{"compound": "Al1 B7 N8", "space_group": "P3m1", "system": "under biaxial strain of -1% in the (0001) plane", "method": "optB88-vdW", "calculated band gap E_g [eV]": 3.06}
{"compound": "CaSc4", "space_group": "I4/mmm", "method": "r²SCAN", "maximum ρλ over the transport axes [×10⁻¹⁶ Ω m²]": 883}